Calculated properties

Calculations on the (0001) surface of SrLaY3Ge3O13 (P63) with r2SCAN meta-GGA (remark: may be polar) yield a surface energy σ of 1.65 J/m2.
Calculations on Cs2SiH2F4 (010) (C2/m) (5.9 Å slab) with SevenNet-l3i5 (machine-learned potential) yield a surface energy σ of 0.25 J/m2.
Calculations on Gd8AuGa7O24 (10-1) (P-1) with r2SCAN meta-GGA yield a surface energy σ of 1.12 J/m2.
Calculations on the (11-20) surface of CoCu (R-3m) (5.0 Å film) with MEAM (force field) yield a surface energy σ of 1.73 J/m2.